DFT results

When NiTiO$_3$ (nickel titanium oxide) in R32, No. 155 ((0001) plane strained biaxially by -3%) is calculated with rigid-ion Morse (force field) (remark: not the ground state), the total energy per atom referenced to zero strain is 24.63 meV atom⁻¹ and the average in-plane normal stress (+ tensile, − compressive) is -13.40 GPa.
We ran r2SCAN+rVV10 on WSeS in P$\bar{6}$m2, No. 187 and found that its conduction-band density-of-states effective mass is 1.5 mₑ, its conduction band effective density of states N$_c$ at 300 K is 4.7e+19 cm⁻³, its splitting between the lowest and second-lowest conduction bands is 0.98 eV, its hole mass is 0.74 mₑ, its density-of-states mass m$_d$* for holes is 0.75 mₑ and its effective DOS N$_v$ (T = 300 K) is 1.6e+19 cm⁻³.
We ran r2SCAN on Co3InSnS2 in R-3m and found that its electron effective mass in the ab plane is 3.4 mₑ and its conduction-band effective mass along c is 1.2 mₑ.
We ran r2SCAN on 18R-ZnS and found that its conduction-band density-of-states effective mass is 0.20 mₑ, its conduction band effective density of states N$_c$ at 300 K is 2.2e+18 cm⁻³, its splitting between the lowest and second-lowest conduction bands is 0.77 eV, its hole mass is 1.1 mₑ, its density-of-states mass m$_d$* for holes is 1.8 mₑ and its effective DOS N$_v$ (T = 300 K) is 6.2e+19 cm⁻³. Measurements on ZnS (phase not stated) find a hole mass of 0.58 m_e.
We ran r2SCAN on Sr$_{10}$(PO$_4$)$_6$S in P$\bar{3}$, No. 147 and found that its electric field gradient (EFG) V$_{zz}$ at phosphorus nuclei is 0.52 ×10²¹ V/m², its asymmetry parameter of the electric field gradient at P is 0.90, its electric field gradient (EFG) V$_{zz}$ at sulfur nuclei is 5.08 ×10²¹ V/m², its asymmetry parameter of the electric field gradient at S is 0.00, its S NQCC (absolute value) is 8.52 MHz and its highest ν$_{NQR}$(S) is 4.26 MHz.
When Ag5SbTe6 in C2/m is calculated with r2SCAN+rVV10, the per-atom electron population of the occupied Ag(4d) states is 9.8, the occupied Ag 4d band centre relative to E$_F$ is -4.48 eV, the per-atom electron population of the occupied Sb(5s) states is 1.8, the occupied Sb 5s band centre relative to E$_F$ is -9.25 eV, the per-atom electron population of the occupied Sb(5p) states is 2.8 and the per-atom electron population of the occupied Te(5s) states is 1.9.
When MgHg$_2$CdSe$_4$ (magnesium mercury cadmium selenide) in I$\bar{4}$2m, No. 121 is calculated with r2SCAN+rVV10, the bulk modulus B is 52 GPa.
We ran r2SCAN+U on NiV$_3$O$_8$ (nickel vanadium oxide) in C2, No. 5 and found that its formation energy relative to the convex hull is 117 meV atom⁻¹ and its mass density is 2.44 g/cm^3.
We ran r2SCAN+rVV10 on GeSb2Te4 in R3m and found that its frequency of the lowest Γ-point optical mode (negative values denote imaginary frequencies) is 35.44 cm-1.
We ran r2SCAN on the vacancy–H complex (v$_\text{O}$–H$_\text{i}$) in rutile GeO$_2$ in P4$_2$/mnm, No. 136 and found that its metastable ε(3+/2+) − E$_v$ is 1.44 eV.
We ran r2SCAN+rVV10 on chromium aluminum carbide (0001) on top of vanadium aluminum carbide (0001) and found that its work of separation is 6.63 J/m^2, its minimum atom–atom distance between film and substrate is 2.67 Å and its contact potential difference Φ(Cr$_2$AlC) − Φ(V$_2$AlC) is -0.237 eV.
When Li$_6$CaI$_8$ (lithium calcium iodide) in Fm$\bar{3}$m, No. 225 is calculated with r2SCAN+rVV10, the average QTAIM atomic volume of Li is 4.3 Å3, the average QTAIM atomic volume of Ca is 13.9 Å3 and the average QTAIM atomic volume of I is 49.8 Å3.
When Mg$_2$Hg$_3$Se$_3$Te$_2$ in R3m, No. 160 ((0001) plane strained biaxially by +1.5%) is calculated with r2SCAN, the frequency of the lowest Γ-point optical mode (negative values denote imaginary frequencies) is 16.29 cm-1.
We ran r2SCAN on the Ag-Au compound Ag$_2$Au in I4/mmm, No. 139 ((001)-plane biaxial strain: +3%, cell clamped out of plane) and found that its DOS within ~0.2 eV of E$_F$ is 0.269 states/eV per atom, its average electron speed at the Fermi level is 12.05 10⁵ m/s, its total energy per atom referenced to zero strain is 20.92 meV atom⁻¹ and its average in-plane normal stress (+ tensile, − compressive) is 5.878 GPa.
We ran r2SCAN on a Se-on-O substitution in normal spinel MgAl$_2$O$_4$ (on 1 of 32 sublattice sites) and found that its calculated width of the largest electronic gap close to E$_F$ is 4.596 eV and its calculated gap between the highest occupied and lowest unoccupied levels is 4.596 eV.
When Sr$_5$NbN$_5$ (strontium niobium nitride) in Pbcm, No. 57 is calculated with r2SCAN, the wavenumber of the most intense infrared band is 568 cm-1, the intensity of the strongest IR band is 1871 km/mol, the total IR intensity is 10675 km/mol and the wavenumber of the highest-lying longitudinal polar phonon is 775 cm-1.
When RbCaScBr$_6$ (rubidium calcium scandium bromide) in P$\bar{3}$1c, No. 163 is calculated with r2SCAN+rVV10, the hole effective mass m$_h$* in the (001) plane is 11 mₑ and the c-axis hole mass m$_h$,c is 3.5 mₑ.
We ran r2SCAN on RbKPb$_2$F$_6$ (rubidium potassium lead fluoride) in Amm2, No. 38 and found that its K NQCC (absolute value) is 3.36 MHz, its highest ν$_{NQR}$(K) is 1.68 MHz, its electric field gradient (EFG) V$_{zz}$ at lead nuclei is -16.4 ×10²¹ V/m² and its asymmetry parameter of the electric field gradient at Pb is 0.01.
We ran HSE06 on a (0 1 0) slab of Mg$_2$Cd$_2$S$_3$Se in Cm, No. 8 (8.2 Å thick layer) and found that its CBM depth below vacuum is 3.45 eV.
We ran SOGGA on RbYS2 in P63/mmc and found that its frequency of the lowest Γ-point optical mode (negative values denote imaginary frequencies) is 48.01 cm-1.
We ran r2SCAN on KLiBaH$_4$ (potassium lithium barium hydride) in Cmcm, No. 63 and found that its per-atom electron population of the occupied K(3p) states is 6.0, its centre of gravity of the occupied K 3p states with respect to the top of the valence band is -13.05 eV, its per-atom electron population of the occupied Ba(5p) states is 6.0, its centre of gravity of the occupied Ba 5p states with respect to the top of the valence band is -11.93 eV, its per-atom electron population of the occupied H(1s) states is 1.6 and its centre of gravity of the occupied H 1s states with respect to the top of the valence band is -1.29 eV.
We ran r2SCAN+U+rVV10 on (NH4)2Mn(SO4)F3 in P21/c and found that its conduction-band density-of-states effective mass is 18 mₑ, its conduction band effective density of states N$_c$ at 300 K is 1.9e+21 cm⁻³, its spacing of the two lowest conduction bands in the spin channel of the CBM is 0.00 eV, its hole mass is 8.0 mₑ, its density-of-states mass m$_d$* for holes is 7.3 mₑ and its effective DOS N$_v$ (T = 300 K) is 4.9e+20 cm⁻³.
When a (0001) slab of VCr$_3$Al$_2$C$_2$ (vanadium chromium aluminum carbide) in P3m1, No. 156 (Al-terminated, with Cr, C, Cr, Al and Cr beneath and, on the other side, V-terminated, with C beneath) is calculated with r2SCAN, the surface energy γ̄ (mean of top and bottom surfaces) is 2.50 J/m^2 and the mean direction-averaged surface stress (tensile positive) is 0.8 N/m.
We ran r2SCAN on the Pd-Pt-Ag compound Pd$_3$Pt$_2$Ag in P4/mmm, No. 123 and found that its bulk modulus B is 189 GPa.